Simulation summary

Hg₃AsSe₄Cl (P6₃mc, #186) by r2SCAN+rVV10 => net magnetic moment 0.00 μB per formula unit
MgFeTi₄O₁₀ (Amm2, #38) by r²SCAN => net magnetic moment 0.00 μB per formula unit
Li₆CaAlSi (P3m1, #156) by r²SCAN => net magnetic moment 0.00 μB per formula unit
CdFeSTe (Pmmm, #47) by GGA-PBEsol => net magnetic moment 0.00 μB per formula unit
GeP₂ (P-42₁m, #113) by r²SCAN => net magnetic moment 0.00 μB per formula unit
WTeSe (P-6m2) by HSE06+D3 => net magnetic moment 0.00 μB per formula unit
Ta₂Mo₂C₃ (R-3m, #166) by r²SCAN => net magnetic moment 0.00 μB per formula unit
Ca₂TiMn₂O₈ (C2/m, #12) by r²SCAN (remark: another spin order may be lower) => net magnetic moment 6.00 μB per formula unit
SrMnZrN₃ (P2₁/m, #11) by vdW-DF2 (remark: other calculations of this phase find no net moment) => net magnetic moment 1.58 μB per formula unit
Zr₂CrN (P6₃/mmc, #194) by HSE (remark: not the ground state) => net magnetic moment 2.78 μB per formula unit
Sr₂LaNbO₆ (R3, #146) by r²SCAN => net magnetic moment 0.00 μB per formula unit
Ca24Mg7AuO32 (C2/m) by PBE0 (remark: the magnetic order is undecided) => net magnetic moment 1.00 μB per formula unit
ScMgGaAl₅ (P4/mmm, #123) by GGA-PBEsol => net magnetic moment 0.00 μB per formula unit
La₃SnSe₃ (C2, #5) by r2SCAN+rVV10 => net magnetic moment 0.00 μB per formula unit
Ir₂CoCuAl₄ (C222, #21) by PBEsol+SOC (remark: another spin order may be lower) => net magnetic moment 1.18 μB per formula unit
Th₂S₃ (Pnma, #62) by PBE0 => net magnetic moment 0.00 μB per formula unit
Cr₃Ni₁₂Zn (P4/mmm, #123) by r²SCAN => net magnetic moment 4.99 μB per formula unit
BaMoS₃ (P6₃/mmc, #194) by LDA (remark: another spin order may be lower) => net magnetic moment 1.19 μB per formula unit
BiPO₄ (C2/c, #15) by r2SCAN+rVV10 => net magnetic moment 0.00 μB per formula unit
Y₂ScCu (Imm2, #44) by r²SCAN => net magnetic moment 0.00 μB per formula unit
CaIn2N2 (P63/mmc) by r²SCAN => net magnetic moment 0.00 μB per formula unit
RbFeF₄ (Pbcm, #57) by r2SCAN+U => net magnetic moment 0.00 μB per formula unit
MnPd₅ (Cmmm, #65) by GGA-PBEsol => net magnetic moment 4.86 μB per formula unit
Ba₁₂Si₃O₅ (Ia-3d, #230) by r2SCAN+rVV10 (remark: the magnetic order is undecided) => net magnetic moment 0.88 μB per formula unit